formula	space group	system	experiment	theory	remark	result
BaPt/ZrO2 gate stack	-	-	-	DFT (r2SCAN)	a learned potential made the glass; this method failed a lab check: effective work function on HfO₂	effective metal work function 3.575 eV
K2SbCl3F2	No. 19	-	K2SbCl3F2 (phase not stated): optical gap = 4.01 eV	hybrid DFT (HSE06)	-	calculated band gap E_g 5.21 eV
Ti2IrGe2	P4/mbm	-	-	MACE-MPA-0 (machine-learned potential)	-	formation energy per atom -0.64 eV atom⁻¹
NbHTeS	No. 160	-	-	r2SCAN+rVV10 shifted to the HSE06 gap	-	refractive index at 589 nm (E ⊥ c) 4.28; RI at 589 nm (along c) 3.62
HgGeWO6	No. 149	-	-	r2SCAN shifted to the HSE06 gap	-	threshold energy for direct absorption of 1 per micrometer 3.72 eV; calculated onset–gap separation (E_onset − E_gap) 0.65 eV; threshold energy for direct absorption of 10 per micrometer 4.15 eV; absorption coefficient at 589 nm from direct transitions 0.00 per μm; ideal PCE at 0.5 μm absorber thickness (direct transitions only) 0.5 %
Cs2NiSF6	I4/mmm	-	-	r2SCAN+U	-	separation of the two highest valence bands in the VBM spin channel 0.00 eV
Ti4CdCu3O12	No. 204	-	-	r2SCAN+U	-	Cu-site V_zz -11.3 ×10²¹ V/m²; η_Q(Cu) 0.14; absolute value of eQV_zz/h at the copper nucleus 60.0 MHz; frequency of the uppermost Cu NQR line 30.1 MHz; Cd-site V_zz 0.00 ×10²¹ V/m²; Ti-site V_zz -0.27 ×10²¹ V/m²
Ac2TeSe	I41/amd	-	-	r2SCAN+rVV10	-	D_calc 8.03 g/cc; energy relative to the most stable decomposition products 35 meV per atom; cohesive energy 5.15 eV atom⁻¹; DOS(E_F) 0.61 per eV per atom
Pt4Ca2LiSi3	No. 115	-	-	DFT (r2SCAN)	-	width of the hyperbolic region 0.00 eV; average interband dielectric loss factor ε″ over the 800–2500 nm band 36
Cd4HgTe5	I-4m2	(100) surface, 6.9 Å film	-	hybrid DFT (HSE06)	-	mean nearest-neighbour distance 2.790 angstrom; height difference between the highest and lowest nuclei in the film 5.035 angstrom; minimum interatomic distance 2.773 angstrom
SnMnMgCl6	No. 163	-	-	r2SCAN+U+rVV10	-	separation of the two highest valence bands in the VBM spin channel 0.56 eV
Ni5Pt4Cu4	I4/m	-	-	DFT (r2SCAN)	-	electronic DOS at the Fermi energy 0.88 per eV per atom
Cu15Ge4	No. 220	-	-	DFT (r2SCAN)	-	electronic DOS at the Fermi energy 0.19 per eV per atom
AgAlCr4S8	F-43m	-	-	hybrid DFT (HSE06)	-	calculated band gap E_g 2.35 eV
RhInS3	No. 161	-	-	hybrid DFT (HSE06)	-	calculated minimum direct band gap 1.11 eV
NdTeCl	No. 129	for T = 600 K	-	r2SCAN+rVV10	-	phonon thermal conductivity 2.2 W m⁻¹ K⁻¹; lattice thermal conductivity κ_l in the absence of isotopic disorder 2.2 W m⁻¹ K⁻¹; lattice thermal conductivity κ_L for 100 nm grains 1.9 W m⁻¹ K⁻¹; phononic thermal diffusivity 1.4 mm²/s; isochoric volumetric heat capacity 1.52 MJ/(m³ K); anharmonic phonon line width in % of frequency (heat-capacity-weighted average) 3.9
Co2CdBa3O6	No. 5	temperature: 500, grain: 50	-	r2SCAN+U	-	four-phonon contribution to the total scattering rate of heat-carrying phonons at 500 K (BTE, r2SCAN+U) 23.0 %; thermal-conductivity-weighted median phonon mean free path Λ_50 at 500 K (Boltzmann transport, r2SCAN with Hubbard U) 10.2 nm
CaMg(AsO4)F	C2/c	S on F's site	-	r2SCAN with HSE06 band edges	further charges may be stable	E_ZPL (hole capture, initial charge -1) 3.97 eV; structural relaxation energy after a defect of charge -1 captures a hole 1.22 eV; ⟨ħω⟩ (h⁺ capture, initial q = -1) 54 meV; HR factor S, lower limit (h⁺ capture, charge state -1) 22.7; crossing-point barrier for nonradiative multiphonon hole capture by the center in charge state -1 1.55 eV; PL peak position for radiative hole capture by the -1 charge state 2.75 eV
ScY2Si2	No. 127	-	-	DFT (r2SCAN)	-	average interband dielectric loss factor ε″ over the 800–2500 nm band 20
SnK4O3	No. 61	-	-	DFT (r2SCAN)	-	⟨V_Bader⟩(K) 20.8 Å³; ⟨V_Bader⟩(Sn) 30.4 Å³; ⟨V_Bader⟩(O) 19.3 Å³
U3Si2C2	No. 139	(1 0 1) slab, Si termination above C	-	DFT (r2SCAN)	-	direction-averaged surface stress (tensile positive) -0.9 N/m
C2N4O4Te3	No. 15	-	-	rVV10	-	atomic volume 17.3 Å³ per atom
CaSr2SbO6	No. 12	-	-	DFT (r2SCAN)	-	D_calc 5.01 g/cc
C11H9N5O6	P-1	-	-	r2SCAN+rVV10	-	formation energy per atom -0.20 eV atom⁻¹